formula  space group  method  free path beyond which half of the heat is carried at 300 K by the Boltzmann equation in r2SCAN+U [nm]  share of the heat-carrying phonons' scattering that is by four-phonon collisions at 300 K by the Boltzmann equation in r2SCAN+U [%]
GdCrO3  Pnma  r2SCAN+U  96.5  5.5
VMgO2  R-3m  r2SCAN+U  36.0  14.8